Simulation summary

Crystal	Symmetry	System	Functional	Share of the lattice thermal conductivity that is tunnelling between modes at 300 K by the Boltzmann equation in a learned potential [%]	Share of the heat-carrying phonons' scattering that is by four-phonon collisions at 300 K by the Boltzmann equation in a learned potential [%]	Free path beyond which half of the heat is carried at 300 K by the Boltzmann equation in a learned potential [nm]	Lattice thermal conductivity along a at 300 K by the Boltzmann equation in a learned potential [W/(m K)]	Lattice thermal conductivity along b at 300 K by the Boltzmann equation in a learned potential [W/(m K)]	Lattice thermal conductivity along c at 300 K by the Boltzmann equation in a learned potential [W/(m K)]
ZrSnO4	Cmmm, no. 65	temperature: 300	Boltzmann equation in PET-MAD, on a structure that the potential relaxed and DFT didn't	1.00	4.0	53.7	23.14	25.28	39.86